First-principles data

Within DFT (r2SCAN), TaNb2VO10 (space group Pm) is found to have a unit-cell volume (14 atoms) of 188.7 Å³ and a volume per atom of 13.48 Å³. Within SevenNet-l3i5 (machine-learned potential), ScInAlGaO6 (space group Cm) is found to have a unit-cell volume of 243.5 Å³, a number of atoms in the cell of 20 and a volume per atom of 12.18 Å³. Within DFT (PBE), niobium (space group Im-3m) is found to have a cell volume V of 36.37 Å³ and a number of atoms in the cell of 2. Within DFT (r2SCAN), Li9Ni4Sn11 (space group Cmmm) is found to have a cell volume of 882.7 Å³ and a number of formula units Z of 2. Within optB86b-vdW, CrPt (space group P4/mmm) is found to have a conventional cell volume of 26.84 Å³ and a number of atoms in the cell of 2. Within r2SCAN+rVV10, tetragonal silver cadmium iodide (space group I-42m) is found to have a cell volume V (Z = 2) of 512.6 Å³. Within DFT (r2SCAN), LiHg3 (space group Fm-3m) is found to have a unit-cell volume of 349.6 Å³ and a number of atoms in the cell of 16. Within DFT (PBE), LaB5P (space group P4mm) is found to have a unit cell volume of 86.23 Å³ and a number of formula units Z of 1. Within DFT (PBEsol), ZrSi3O8 (space group Cmmm) is found to have a conventional cell volume of 216.9 Å³ and a number of formula units Z of 2. Within DFT (r2SCAN), Ti2AuC MAX phase is found to have a cell volume V (8 atoms) of 110.7 Å³ and a volume per atom of 13.84 Å³. Na2In2AsP (space group P-1) was studied in DFT (r2SCAN), where its unit cell volume equals 312.6 Å³ and its number of formula units Z equals 2. Within r2SCAN+D3(BJ), LiBiSCl2 (space group Cmcm) is found to have a cell volume V of 431.3 Å³ and a number of formula units Z of 4. Within DFT (PBEsol), PtNi2Ga3 (space group P4/mmm) is found to have a cell volume V (6 atoms) of 76.94 Å³. barium (space group Im-3m) was studied in PET-OMAD-S (machine-learned potential), where its unit cell volume (2 atoms) equals 116.5 Å³. 2H-barium nickelate was studied in PBE+U, where its conventional cell volume equals 136.2 Å³ and its number of atoms in the cell equals 10. Within r2SCAN+rVV10, Cs4SeF2 (space group Cmcm) is found to have a cell volume (Z = 4) of 936.9 Å³.